Calculated properties

r2SCAN run on Pd7Zn3 in C2/m finished: conventional cell volume (Z = 2) = 289.0 Å³
r2SCAN run on CaMg8Zn15S24 in P1 finished: conventional cell volume = 1008 Å³, number of atoms in the cell = 48
r2SCAN run on Mg4RhCu in P4/mmm finished: conventional cell volume = 102.7 Å³, number of formula units Z = 1
PET-MAD-S 1.6 (machine-learned potential) run on CaMgSe2 in P4/mmm finished: conventional cell volume (4 atoms) = 94.27 Å³
HSEsol run on RbLuCl3 in P63/mmc finished: conventional cell volume = 283.0 Å³, number of atoms in the cell = 10
PBEsol run on Cr3Si-type triniobium aluminide finished: conventional cell volume (8 atoms) = 135.8 Å³
r2SCAN run on MnIBr in Pmn21 finished: conventional cell volume = 180.0 Å³, number of atoms in the cell = 6
PBE run on La3Co3Sb4 in I-43d finished: conventional cell volume = 935.6 Å³, number of formula units Z = 4
r2SCAN run on MgTa2O6 in Pbcn finished: conventional cell volume (Z = 4) = 408.2 Å³
r2SCAN run on Mo4B in P42/mnm finished: conventional cell volume (Z = 4) = 272.8 Å³
PET-OMat-S (machine-learned potential) run on Sr2InSn in Fm-3m finished: conventional cell volume = 539.7 Å³, number of atoms in the cell = 16, volume per atom = 33.73 Å³
HSE12s+SOC run on BaAuSi in P63/mmc finished: conventional cell volume (Z = 2) = 162.8 Å³, volume per atom = 27.13 Å³
r2SCAN run on Bi5As4S in Immm finished: conventional cell volume = 534.5 Å³, number of formula units Z = 2, volume per atom = 26.72 Å³
PBE run on WAs in P63mc finished: conventional cell volume (4 atoms) = 70.07 Å³
r2SCAN run on CsAgCd3S4 in R3m finished: conventional cell volume (hexagonal axes, 27 atoms) = 713.9 Å³, volume per atom = 26.44 Å³
MACE-MPA-0 (machine-learned potential) run on Ga3Al3N4P2 in P3m1 finished: conventional cell volume = 163.7 Å³, number of formula units Z = 1
r2SCAN run on PbAcO2Cl in Cmcm finished: conventional cell volume (Z = 4) = 424.6 Å³
PBE run on SrCrIn4 in Cmcm finished: conventional cell volume = 633.8 Å³, number of atoms in the cell = 24
PBEsol run on Hf4AuGaN2 in P-6m2 finished: conventional cell volume (Z = 1) = 122.7 Å³
r2SCAN run on Ta2NbW2Mo2 in Amm2 finished: conventional cell volume (Z = 4) = 465.0 Å³
r2SCAN run on vacancy-ordered double perovskite rubidium hexaiodopalladate finished: conventional cell volume (Z = 4) = 1454 Å³
r2SCAN+D3(BJ) run on rock-salt SrS in Fm-3m finished: conventional cell volume (8 atoms) = 217.6 Å³
r2SCAN run on RbAsP2O7 in C2 finished: conventional cell volume = 361.0 Å³, number of atoms in the cell = 22
PBE run on HfTiC2 in R-3m finished: conventional cell volume (hexagonal axes) = 136.7 Å³, number of atoms in the cell = 12
r2SCAN+D4 run on barium thioaluminate (BaAl2S4) in Cccm finished: conventional cell volume (28 atoms) = 710.8 Å³
PBEsol run on MgCdZn3S5 in R3m finished: conventional cell volume (hexagonal axes, 30 atoms) = 626.6 Å³
r2SCAN run on TiVW2 in Fm-3m finished: conventional cell volume (Z = 32) = 1983 Å³, volume per atom = 15.49 Å³
HSE06 run on Mg2GeSiN4 in I-4 finished: conventional cell volume = 177.1 Å³, number of formula units Z = 2
r2SCAN run on FrNa4Hg3F12 in Im-3 finished: conventional cell volume (Z = 2) = 604.8 Å³, volume per atom = 15.12 Å³
r2SCAN run on Fe3PtAl3Si in R3 finished: conventional cell volume (hexagonal axes, Z = 3) = 310.6 Å³, volume per atom = 12.94 Å³
r2SCAN+rVV10 run on Rb2PtC2 in P-3m1 finished: conventional cell volume = 128.7 Å³, number of formula units Z = 1
r2SCAN+U run on TiF3 in C2/c finished: conventional cell volume = 223.2 Å³, number of atoms in the cell = 16